Computed values

Within TASK, Mg3Cd2HgSe6 in P3m1 (at 4 gigapascals) is found to have a hole mass (harmonic mean over directions) of 0.460 m_e.
RbMgCrBr6 in P312 was studied in DFT (r2SCAN), where its hole mass (harmonic mean over directions) equals 3.512 m_e and its largest spin moment on one atom equals 2.967 μB.
LiIn3As2Te2 in P-4m2 was studied in TASK, where its hole mass (harmonic mean over directions) equals 0.295 m_e.
Within PBEsol+D3(BJ), alpha-cristobalite GeO2 in P4_12_12 (-2.4% uniaxial deformation along [110]) is found to have a hole mass (harmonic mean over directions) of 2.437 m_e, an energy relative to the unstrained cell of 0.737 meV/atom and a uniaxial stress, positive in tension of -0.499 GPa.
MgCdTe2 in Amm2 was studied in r2SCAN+D3(BJ), where its hole mass (harmonic mean over directions) equals 0.556 m_e.
Within GLLB-SC, AgGaS2 in P3m1 (+1.5% uniaxial deformation along [11-20]) is found to have a hole mass (harmonic mean over directions) of 0.613 m_e.
ZnGa2SSe3 in P1 was studied in mBJ, where its hole mass (harmonic mean over directions) equals 0.521 m_e.
Within PBEsol+D3, Ba3CaH4N4 in I4mm (remark: doubtful) is found to have a hole mass (harmonic mean over directions) of 0.810 m_e.
Within PBEsol+D3, BaLaCuS2Se in Cmcm is found to have a hole mass (harmonic mean over directions) of 0.644 m_e.
Cs3KRb2Se6 in Imm2 was studied in DFT (PBEsol), where its hole mass (harmonic mean over directions) equals 1.919 m_e.
Within DFT (r2SCAN), NaP3O4Br2 in Amm2 (remark: doubtful) is found to have a hole mass (harmonic mean over directions) of 0.816 m_e.
CaSnPb3S5 in Imm2 was studied in DFT (r2SCAN), where its hole mass (harmonic mean over directions) equals 0.247 m_e.
Within DFT (r2SCAN), Ga8P7Sb in I-42m (-1.6% equibiaxial strain in (001)) is found to have a hole mass (harmonic mean over directions) of 0.219 m_e, an energy relative to the unstrained cell of 5.031 meV/atom and a mean in-plane stress, positive in tension of -2.377 GPa.
Within DFT (r2SCAN), CsRbBi2S4 in C2 (remark: doubtful) is found to have a hole mass (harmonic mean over directions) of 5.321 m_e.
Na3Li5S4 in Pm was studied in DFT (PBEsol) (remark: doubtful), where its hole mass (harmonic mean over directions) equals 1.107 m_e.
Na5H4F in R-3m (-1% equibiaxial strain in (0001)) was studied in DFT (r2SCAN), where its hole mass (harmonic mean over directions) equals 2.288 m_e, its energy relative to the unstrained cell equals 0.553 meV/atom and its mean in-plane stress, positive in tension equals -0.696 GPa.
Within DFT (PBEsol), BaSrCu4O4 in I-4m2 is found to have a hole mass (harmonic mean over directions) of 1.346 m_e, a shear modulus (Hill average) of 24.77 GPa, a Young's modulus (Hill average) of 67.32 GPa, a highest zone-centre vibration of the computed cell of 598.2 cm⁻¹, an energy of mixing from BaCu2O2 and SrCu2O2 in the I41/amd structure of 6.732 meV/atom and a Poisson's ratio (Hill average) of 0.359.
Within MS-B86bl, chalcopyrite MgSiP2 in I-42d is found to have a hole mass (harmonic mean over directions) of 0.392 m_e.
Sr2TeI2 in P-3m1 was studied in MS1, where its hole mass (harmonic mean over directions) equals 0.777 m_e.
KLi3AgNBr2 in R3m was studied in hybrid DFT (HSE06), where its hole mass (harmonic mean over directions) equals 0.176 m_e.
CO2 in P4_2/mnm (at 2 gigapascals) was studied in PBEsol+D3 (remark: doubtful), where its hole mass (harmonic mean over directions) equals 2.485 m_e.
Cs2ZnCl4 in I4/mmm was studied in BEEF-vdW (remark: doubtful), where its hole mass (harmonic mean over directions) equals 2.006 m_e.
LiZrIrPb in F-43m was studied in TM, where its hole mass (harmonic mean over directions) equals 0.629 m_e.
Within rVV10, C6H4Br2O2Se in Pc (at 0.5 gigapascals) (remark: doubtful: two programs disagree under rVV10) is found to have a hole mass (harmonic mean over directions) of 4.558 m_e.
B5N2P2As in Cm was studied in GFN1-xTB (tight binding) (remark: doubtful), where its hole mass (harmonic mean over directions) equals 0.342 m_e.
Within TM, Ba2PbSrO4 in P4/mmm is found to have a hole mass (harmonic mean over directions) of 0.207 m_e.
half-Heusler ZrCoAs was studied in r2SCAN-L, where its hole mass (harmonic mean over directions) equals 1.252 m_e.
Be2Ge2P3Sb in C2 was studied in DFT (PBEsol) (remark: doubtful: the gap is so narrow that the bands may be inverted), where its hole mass (harmonic mean over directions) equals 0.195 m_e.
Within DFT-LDA, Al3BP3As in Pmm2 (remark: doubtful) is found to have a hole mass (harmonic mean over directions) of 0.468 m_e.
C18H16N4O2 in P-1 (at 2 GPa) was studied in r2SCAN+D3(BJ) (remark: doubtful), where its hole mass (harmonic mean over directions) equals 3.442 m_e.
Within r2SCAN+D3(BJ), GeSeS in Pmmn (4:4 superlattice) (remark: doubtful) is found to have a hole mass (harmonic mean over directions) of 0.772 m_e.
AlN in Fm-3m was studied in TASK, where its hole mass (harmonic mean over directions) equals 0.574 m_e.